Simulation summary

Calculations on LaRuGa (space group Pnma) with r2SCAN yield a 5d-projected electron count per La site in the occupied bands of 2.2, a mean energy of the filled lanthanum 5d states measured from the Fermi level of -2.37 eV, a 4f-projected electron count per La site in the occupied bands of 0.2, a mean energy of the filled lanthanum 4f states measured from the Fermi level of -1.40 eV, a 4d-projected electron count per Ru site in the occupied bands of 7.5 and a mean energy of the filled ruthenium 4d states measured from the Fermi level of -1.73 eV.

With HSE06, we obtain for Mg_Al in alpha-aluminum(III) oxide a net spin moment at charge +1 of 2 Bohr magnetons, a net spin moment at charge 0 of 1 Bohr magnetons and a net spin moment at charge -1 of 0 Bohr magnetons.

Calculations on Ga11O15N (space group P1) with r2SCAN yield a hydrostatic pressure coefficient of the energy gap of 36.4 meV/GPa, a calculated band gap volume deformation potential of -7.17 eV and a bulk modulus of elasticity of 197 GPa.

With r2SCAN, we obtain for Th2SbN2 (space group I4/mmm) a magnetization M of 0.00 μB/atom.

With PBEsol+DMFT, we obtain for Ti2BiSb3 (space group Fmm2) a largest screened d-shell local moment in the paramagnetic phase of 0.105 Bohr magnetons, a largest instantaneous d-shell magnetic moment of 1.653 Bohr magnetons and a m*/m_band of 1.148.

Calculations on Fm-3m NiSi2(110) on Cm InGa3N4(010) [wurtzite (11-20)] with r2SCAN+rVV10 yield a shortest nearest-neighbor distance across the interface of 1.81 Å and an interface dipole potential of 0.818 eV.

Calculations on La2Ir3AuSn4 (space group P-4m2) with r2SCAN yield an ε2 at 3 eV excluding the intraband (Drude) term of 8.9 and an ε2 at 5 eV excluding the intraband (Drude) term of 8.1.

With LDA, we obtain for ordered Cu5Sn0.5Ge0.5 (space group C2/m) (remark: doubtful: it includes the strain energy of another functional's geometry) an energy relative to the composition-weighted average of Cu5Ge and Cu5Sn in their Cmmm forms of 7.017 meV atom⁻¹.